{"formula": "monoclinic C2TaTi2", "sg": "C2/c, no. 15", "xc": "the Boltzmann equation for a metal (on r2SCAN's electron-phonon coupling, with PBEsol's spin-orbit correction)", "electron mean free path λ at 300 K (r2SCAN, with any SOC correction) [nm]": 6.2, "phonon-limited electrical resistivity at 300 K [μΩ cm]": 25.08, "r2SCAN square-wire resistivity ρ (w = 8 nm, T = 300 K, any SOC correction included) [μΩ cm]": 38.5, "Drude relaxation time at 300 K (r2SCAN, with any spin-orbit correction) [fs]": 13.1, "ρ_max/ρ_min over directions (r2SCAN, SOC-corrected where applicable)": 1.99, "phonon-limited resistivity at 300 K along the most conductive direction (r2SCAN, with any spin-orbit correction) [μΩ cm]": 18.53}
{"formula": "hexagonal LaNi2Rh3", "sg": "P6/mmm, no. 191", "xc": "phonons alone in r2SCAN, at 300 K", "electron mean free path λ at 300 K (r2SCAN, with any SOC correction) [nm]": 3.8, "phonon-limited electrical resistivity at 300 K [μΩ cm]": 25.14}
{"formula": "trigonal C3HfZr2", "sg": "P-3m1, no. 164", "xc": "the Boltzmann equation for a metal (on r2SCAN's electron-phonon coupling, with PBEsol's spin-orbit correction)", "electron mean free path λ at 300 K (r2SCAN, with any SOC correction) [nm]": 24.9, "resistivity due to phonon scattering at 300 K, calculated with the r2SCAN functional and any correction for spin-orbit interaction [μΩ cm]": 15.91, "r2SCAN square-wire resistivity ρ (w = 8 nm, T = 300 K, any SOC correction included) [μΩ cm]": 57.9, "Drude relaxation time at 300 K (r2SCAN, with any spin-orbit correction) [fs]": 29.4, "resistivity anisotropy ρ_max/ρ_min": 1.00, "phonon-limited resistivity along the most conductive direction at 300 K [μΩ cm]": 15.88}